First-principles data

orthorhombic MnFe3Co2Ni2 [C222, No. 21]
functional: PBEsol
remark: doubtful
mean distance from Fe to its 12 nearest neighbours: 2.466 Å